formula & space group & system & method & remark & E_ads(dissociated H2O, adjacent fragments, MLIP//MLIP) [eV] \\
\hline
PtSi2 & Fm-3m, No. 225 & (111) surface & PET-MAD, on structures that it relaxed and DFT didn't & on (111), O next to Si, H to Pt and Si & -0.75 \\